## β-magnesium silver antimonide
r²SCAN results
formation energy per atom: -0.24 eV per atom

## β-CuPd
GGA-PBE results
average Fermi velocity: 3.892 10⁵ m/s

## Lu2CoBe2B6 (Cmmm)
r²SCAN results
spectral width of the hyperbolic region: 0.00 eV
chroma C*: 4
L* value: 75
colour coordinate a*: 3
CIE 1976 colour parameter b*: 3
lowest principal plasma energy: 4.29 eV

## Rb3Hg2F7 (I4/mmm)
G0W0 with spin-orbit coupling results
calculated E_gap: 4.02 eV

## KCrO2(AsO4) (P-1), spin-unpolarized
r2SCAN+U results
density: 2.78 g/cm³

## Yb2PdPb (Fm-3m)
GGA-PBE results
density: 10.82 g/cm³
decomposition energy (negative if stable): 69 meV per atom
E_coh: 3.07 eV per atom
N(E_F): 1.64 per eV per atom

## Cr5O9Cl6 (R3), metal: Li
r2SCAN+rVV10 results
reduction potential vs. Li: 4.25 V
theoretical Li capacity of the first reduction plateau: 109 mAh/g

## GaAlAs2 (P-4m2), fixed GaAlP2 cell
GGA-PBEsol results
remark: doubtful
ε_∞ (isotropic average): 10.48
long-wavelength refractive index n_∞ averaged over polarisation directions: 3.237

## CsBi (P21/c)
r2SCAN+rVV10 results
density: 5.80 g/cm³
decomposition energy (negative if stable): -41 meV per atom
E_coh: 2.20 eV per atom

## ScInGaN3 (P3m1), +2.25% biaxial (0001) strain at constant perpendicular cell length
GGA-PBEsol results
average nearest-neighbor distance ⟨d_NN⟩: 2.238 Å
minimum first-shell coordination distance d_min of Ga: 2.202 Å
longest Ga–X distance (X = first-shell neighbor): 2.215 Å

## RbCdHfF7 (Cmcm)
r2SCAN+rVV10 results
calculated E_g^dir: 5.99 eV

## arsenic(III) selenide (P21/c), nanosheet, 1-layer
PBE+D3(BJ) results
cleaving energy: 0.43 J/m^2

## PtCu2 (I4/mmm)
MACE-MPA-0 (machine-learned potential) results
remark: doubtful: it relaxed to a cell whose proportions differ from the given one's by over 8%
lowest q = 0 optical phonon frequency ν_opt (minus sign if imaginary): 121.4 cm-1

## Na2HgO2 (I4/mmm)
PBE+D3(BJ) results
m_e*: 0.55 mₑ

## UTeO6 (R-3)
r²SCAN results
magnetic moment: 0.00 μ_B/atom

## potassium arsenite (Pbcm)
r2SCAN+rVV10 results
calculated E_g^dir: 4.23 eV

## AlBN2 (P3m1), +1.2% biaxial strain in the (10-10) plane
GGA-PBEsol results
lattice parameter c: 4.725 Å
density: 3.270 g/cm³
average nearest-neighbor distance ⟨d_NN⟩: 1.643 Å
minimum first-shell coordination distance d_min of N: 1.528 Å
longest N–X distance (X = first-shell neighbor): 1.912 Å
strain along the (10-10) plane normal: -0.728 %

## SnCuO2 (P4mm), nanosheet, 1-layer
PBE+D3(BJ) results
remark: doubtful
cleaving energy: 0.36 J/m^2

## CsHgF3 (Pm-3m), fixed CsCdF3 cell
GGA-PBEsol results
average nearest-neighbor distance ⟨d_NN⟩: 2.421 Å
mean distance between the mercury site and the 6 closest atoms: 2.236 Å

## elpasolite Cs2KTbCl6
r2SCAN0 results
cell volume per atom: 35.1 Å3/atom

## PrRh2Ge2 (I4/mmm)
GGA-PBE results
density: 8.78 g/cm³
decomposition energy (negative if stable): -65 meV per atom
N(E_F): 0.60 per eV per atom

## ZB gallium(III) arsenide, ε_[111] = +1%, uniaxial
GW (G0W0@PBE) results
calculated E_gap: 0.90 eV
experimental value: unstrained GaAs (cubic, F-43m): band gap = 1.42 eV (direct)

## PbVN2 (R-3m)
RPBE results
remark: doubtful
density of states within about 0.2 eV of the Fermi energy: 0.315 states/eV per atom

## Li2MgSiSe4 (I-4)
r²SCAN results
density: 3.34 g/cm³
decomposition energy (negative if stable): 1 meV per atom
E_coh: 3.59 eV per atom